DFT results

- Sn3PbSeS3 (space group P4/mmm): LDA unit cell volume 192.6 Å³, number of formula units Z 1, volume per atom 24.08 Å³
- AlBN2 (space group R3m): PET-MAD-S 1.6+D3(BJ) (machine-learned potential) unit cell volume (hexagonal axes) 97.19 Å³, number of atoms in the cell 12
- Nd2Ti2O7 (neodymium dititanate) (space group P2_1): PBEsol unit cell volume 537.2 Å³, number of atoms in the cell 44
- TiIrCoGe (space group I-4m2): r2SCAN+rVV10 unit cell volume 105.5 Å³, number of formula units Z 2
- Al2B4SbPAs4 (space group Cm): r2SCAN unit cell volume 405.4 Å³, number of atoms in the cell 24
- MgCdRh8Zn4Sn2 (space group I4/mmm): HSE06 unit cell volume (32 atoms) 467.9 Å³
- Li2N3Br (space group P4/mbm): revTPSS unit cell volume (12 atoms) 176.6 Å³
- SrAl2PbO6 (space group P4/mmm): MACE-MPA-0 (machine-learned potential) unit cell volume 113.4 Å³, number of atoms in the cell 10
- Ru2ZnSi (space group P4/mmm): PBEsol unit cell volume 51.08 Å³, number of formula units Z 1
- RbScO2 (space group P6_3/mmc): PBEsol unit cell volume 115.2 Å³, number of formula units Z 2, volume per atom 14.40 Å³
- Be3N2 (triberyllium dinitride) (space group P6_3/mmc): PBEsol unit cell volume 68.86 Å³, number of formula units Z 2, volume per atom 6.886 Å³
- LiF (lithium fluoride) (space group Fm-3m): PBEsol unit cell volume (Z = 4) 63.92 Å³, volume per atom 7.990 Å³